DFT results

According to DFT (r2SCAN), Co₂Mn₂Zn (P4/m, no. 83) has a magnetic moment of 9.55 μB/formula unit.